Computed values

When Cs2Te (Fdd2) is calculated with PET-OMAD-S+D3(BJ) (machine-learned potential), the unit cell volume is 1175 Å³ and the number of atoms in the cell is 24.
We ran MS-PBEl on SrHg2Al2 (I4/mmm) and found that its unit cell volume is 236.3 Å³, its number of formula units Z is 2 and its volume per atom is 23.63 Å³.
We ran MS-PBEl on Al1 In1 Te3 (Pm-3m, No. 221) and found that its unit cell volume is 154.7 Å³ and its number of atoms in the cell is 5.
We ran PET-MAD-S 1.6 (machine-learned potential) on GaSb (gallium(III) antimonide) (I-4m2, No. 119) and found that its unit cell volume (Z = 2) is 93.75 Å³.